Simulation summary

Ba1 Mn1 Se4 Sn1 [Fdd2, #43]
functional: HSE
calculated least direct gap: 2.61 eV
calculated band gap with spin-orbit coupling: 2.54 eV

Br8 Li1 Mn2 Rb3 [P-3m1, #164]
functional: HSE
calculated least direct gap: 4.78 eV

As1 Mg2 O7 P1 [Cm, #8]
functional: HSE
calculated least direct gap: 6.43 eV
calculated band gap with spin-orbit coupling: 6.23 eV

At2 Ge1 [R-3m, #166]
functional: HSE
calculated least direct gap: 1.79 eV
calculated band gap with spin-orbit coupling: 1.11 eV
calculated least direct gap with spin-orbit coupling: 1.11 eV